First-principles data

r2SCAN with HSE06 band edges run on ordered CaGe₀.₅Si₀.₅N₂ [I4̄, no. 82], O_N defect, chemical potentials set by the host's decomposition products finished: midgap formation energy = 1.58 eV
LDA run on AlIrMoW [F4̄3m, no. 216] finished: calculated band gap = 0.0 eV
SG4 run on ScPdNi4 [F-43m], +3% uniaxial strain along [110] finished: atomic volume = 13 Å^3/atom
r²SCAN run on FeZn3 [R-3m] finished: bulk modulus B = 117 GPa
r²SCAN run on Cd2Os2O7 [Fd-3m] finished: electric field gradient (EFG) V_zz at cadmium nuclei = -17.4 ×10²¹ V/m², η_Q(Cd) = 0.04
r2SCAN+rVV10 run on Al₂Ti₈C₃NO₂ [Cm, no. 8] (remark: doubtful: it includes the strain energy of another functional's geometry) finished: formation energy referenced to the P6̄m2 phases of Ti₄AlC₂O and Ti₄AlN₂O = -15.71 meV per atom
HSE06 run on gamma-Si3N4 [Fd-3m] finished: calculated band gap = 4.8 eV [observed: band gap = 5.05 eV (γ, spinel)]
r²SCAN run on CoMoP₂ [P6₃/mmc, no. 194] finished: a-axis plasma energy = 4.2 eV, ω_p (E ∥ c) = 4.8 eV
r²SCAN run on AlZnTm [P6₃/mmc, no. 194] finished: electric field gradient (EFG) V_zz at zinc nuclei = 5.53 ×10²¹ V/m², η_Q(Zn) = 0.00, magnitude of the Zn quadrupole coupling constant = 16.3 MHz, position of the highest-frequency peak in the zinc NQR spectrum = 4.90 MHz, electric field gradient (EFG) V_zz at aluminum nuclei = 2.40 ×10²¹ V/m², η_Q(Al) = 0.00
r²SCAN run on Cu₉SrSi₄ [I4/mcm, no. 140] finished: average Bader charge of Sr = 1.39 e, average Bader charge of Cu = -0.12 e, average Bader charge of Si = -0.07 e
r²SCAN run on WNb [Cmmm, no. 65] finished: Nb 4d PDOS per atom integrated over occupied states = 4.3, mean energy of the filled niobium 4d states measured from the Fermi level = -1.99 eV, W 5d PDOS per atom integrated over occupied states = 4.9, mean energy of the filled tungsten 5d states measured from the Fermi level = -2.18 eV
r²SCAN run on beta-K2SO4-type Cs2SeO4 [Pnma], (001) surface finished: surface ionisation energy = 5.5 eV
HSE06+SOC run on CsHS2O7 [P-1], holes (remark: The holes are so heavy that they may hop rather than move in bands, which the calculation assumes) finished: peak τ-scaled power factor σS²/τ at 300 K = 4.5 ×10¹⁰ W/(m K² s), peak τ-scaled power factor σS²/τ at 600 K = 4.0 ×10¹⁰ W/(m K² s), peak τ-scaled power factor σS²/τ at 900 K = 3.1 ×10¹⁰ W/(m K² s)
r²SCAN run on Al₄PtSi [P4/mmm, no. 123], Pt_Al× defect, 24 atoms per supercell finished: near-Fermi-level density of states (DOS, window half-width ≈ 0.4 eV) = 0.289 states/eV per atom
r2SCAN+rVV10 run on Sr6TeSe3S2 [C2/m] finished: square root of the per-axis mean-square displacement (MSD) of Sr at 0 K = 0.043 Å, square root of the per-axis mean-square displacement (MSD) of Te at 0 K = 0.038 Å, square root of the per-axis mean-square displacement (MSD) of Se at 0 K = 0.044 Å, square root of the per-axis mean-square displacement (MSD) of S at 0 K = 0.056 Å
r2SCAN with HSE06 band edges run on NaPO₃NH₃ [P6₃, no. 173], Nᵢ defect, chemical potentials set by the host's decomposition products finished: formation energy (charge +1, Fermi level at VBM) = 1.64 eV, formation energy (charge 0, Fermi level at VBM) = 3.86 eV, formation energy (charge -1, Fermi level at VBM) = 7.53 eV, formation energy (charge -2, Fermi level at VBM) = 13.12 eV, formation energy (charge -3, Fermi level at VBM) = 17.78 eV